r2SCAN with spin–orbit coupling run on Fe2Ga in P6_3/mmc, No. 194 finished: MAE/V = 1.30 MJ/m³, E_MCA = 0.15 meV per magnetic atom, magnetic anisotropy field HK = 2.0 T, magnetic hardness parameter κ = 0.80, BH_max limit = 508 kJ/m³, spin-only magnetisation = 1.60 T
DFT (PBEsol) run on LuGa2 in P6/mmm finished: formation energy = -0.6 eV/atom
DFT (r2SCAN) run on amorphous Hf63Al37 oxynitride with 47% N (remark: a learned potential made the glass) finished: static dielectric constant = 18.654
DFT (r2SCAN) run on Ge2Pd2Sr in I4/mmm, No. 139 finished: shear modulus μ = 34.3 GPa, modulus of elasticity in tension = 90.6 GPa, ν = 0.32, ρ = 7.44 g/cm3, bulk modulus (K) = 83.6 GPa, elastic anisotropy (universal index) = 0.45
r2SCAN+U+rVV10 run on CdCl6FeK2 in P-1, No. 2 finished: VB1–VB2 splitting in the spin channel of the VBM = 0.57 eV
r2SCAN+rVV10 run on Ag6BiCl12 in R-3, No. 148 finished: calculated band gap with SOC = 0.00 eV
HISS+SOC run on C2Zr3 in C2/m, No. 12 finished: mean density of states in a window of roughly ±0.2 eV centred on EF = 0.298 states/eV per atom
DFT (r2SCAN) run on GaN2Zr3 in P6_3/mmc, No. 194 finished: interband part of Im ε(ω) at a photon energy of 3 eV = 9.5, interband part of Im ε(ω) at a photon energy of 5 eV = 5.9